crystal	space group	case	theory	remark	result
BaSrCa2Te4	P2/m	at 300 K	r2SCAN+rVV10	-	lattice thermal conductivity 4.8 W/(m K); isotopically pure lattice thermal conductivity 4.9 W/(m K); lattice thermal conductivity in 100 nm grains 3.0 W/(m K); lattice thermal diffusivity 4.3 mm²/s; isochoric heat capacity 1.13 MJ/(m³ K); heat capacity weighted anharmonic linewidth percent of frequency 1.3
monoclinic CoBa₂O₄	P2₁/c	-	r2SCAN+U	-	energy above hull 0.0 meV/atom; density 5.56 g/cm³
tetragonal AgBaF₄	I4/mcm	-	hybrid DFT (HSE06)	-	sizes of the largest moments within atomic spheres (Ag) 0.62 μB
CdSiAs₂(110)/AgAlS₂(110) heterointerface	-	-	r2SCAN+rVV10 with HSE06 band edges	this method missed its lab check	valence offset (film less substrate) 1.14 eV; conduction offset (film less substrate) -0.60 eV
wurtz-stannite ZnCu₂GeTe₄	-	-	DFT (r2SCAN)	-	volume 27 Å³ per atom
monoclinic VTiSe₄	C2/m	-	r2SCAN+rVV10	-	formation energy -1.1 eV per atom
tetragonal Sn₉Ca₂Sr	P4/mmm	-	DFT (r2SCAN)	-	interband ε2 (3 eV) 6.0; interband ε2 (5 eV) 5.0
monoclinic Au₂ZnF₈	P2₁/c	Fe-for-Zn substitution (Fe_Zn), under the most favorable growth conditions for the defect	r2SCAN with HSE06 band edges	-	formation energy with Fermi level in mid gap 0.64 eV